Calculated properties

Task: estimate the r2SCAN+rVV10 with HSE06 band edges result for ZnO(11−20) (wurtzite type) with a Mo(110) overlayer.
Answer: n-type Schottky barrier -0.45 eV